Calculated properties

Within DFT (r2SCAN), Mo₂S₃ (molybdenum sesquisulfide) (No. 11) is found to have an E_f of -0.82 eV atom⁻¹. Measurements on Mo2S3 (P21/m) find a formation enthalpy of -427 kJ/mol (298 K).